Simulation summary

DFT-r2SCAN predicts that PtRhSrGe2 (No. 119) has a convex hull distance ΔE_hull of 52 meV atom⁻¹, a cohesive energy of the solid of 4.94 eV atom⁻¹, an electronic density of states at the Fermi level N(EF) of 0.69 per eV per atom, a band value of the electronic specific heat coefficient of 8.10 mJ/(mol K²), a density of 9.14 g cm⁻³ and a formation energy per atom including spin-orbit coupling of -0.792 eV atom⁻¹.

DFT-r2SCAN predicts that Ga3Pt2Sc3 (No. 189) has a convex hull distance ΔE_hull of 92 meV atom⁻¹, a cohesive energy of the solid of 4.95 eV atom⁻¹, an electronic density of states at the Fermi level N(EF) of 0.52 per eV per atom, a band value of the electronic specific heat coefficient of 9.92 mJ/(mol K²), a density of 8.38 g cm⁻³ and a formation energy per atom including spin-orbit coupling of -0.945 eV atom⁻¹.

DFT-r2SCAN predicts that Rh3La7 (No. 186) has a convex hull distance ΔE_hull of 0.0 meV atom⁻¹, a cohesive energy of the solid of 4.96 eV atom⁻¹, an electronic density of states at the Fermi level N(EF) of 1.04 per eV per atom, a band value of the electronic specific heat coefficient of 24.6 mJ/(mol K²) and a density of 7.24 g cm⁻³.

r2SCAN+rVV10 gives Bi4AgPd3Sr2 (No. 115) a convex hull distance ΔE_hull of 26 meV atom⁻¹, a cohesive energy of the solid of 3.63 eV atom⁻¹, an electronic density of states at the Fermi level N(EF) of 0.38 per eV per atom, a band value of the electronic specific heat coefficient of 9.0 mJ/(mol K²), a density of 9.30 g cm⁻³ and a formation energy per atom including spin-orbit coupling of -0.530 eV atom⁻¹.

DFT-r2SCAN gives In4Pd15Zr (No. 123) a convex hull distance ΔE_hull of 19 meV atom⁻¹, a cohesive energy of the solid of 4.40 eV atom⁻¹, an electronic density of states at the Fermi level N(EF) of 0.59 per eV per atom, a band value of the electronic specific heat coefficient of 27.6 mJ/(mol K²) and a density of 11.14 g cm⁻³.

DFT-r2SCAN predicts that RhSc8 (No. 139) has a convex hull distance ΔE_hull of 120 meV atom⁻¹, a cohesive energy of the solid of 4.32 eV atom⁻¹, an electronic density of states at the Fermi level N(EF) of 1.01 per eV per atom, a band value of the electronic specific heat coefficient of 21.51 mJ/(mol K²) and a density of 3.72 g cm⁻³.

DFT-r2SCAN gives Sn3Rh6CaSi (No. 187) a convex hull distance ΔE_hull of 0.0 meV atom⁻¹, a cohesive energy of the solid of 5.12 eV atom⁻¹, an electronic density of states at the Fermi level N(EF) of 0.52 per eV per atom, a band value of the electronic specific heat coefficient of 13.4 mJ/(mol K²), a density of 9.18 g cm⁻³ and a formation energy per atom including spin-orbit coupling of -0.648 eV atom⁻¹.

DFT-r2SCAN gives Rh4SrB4 (No. 86) a convex hull distance ΔE_hull of 8 meV atom⁻¹, a cohesive energy of the solid of 5.92 eV atom⁻¹, an electronic density of states at the Fermi level N(EF) of 0.45 per eV per atom, a band value of the electronic specific heat coefficient of 9.63 mJ/(mol K²) and a density of 7.87 g cm⁻³.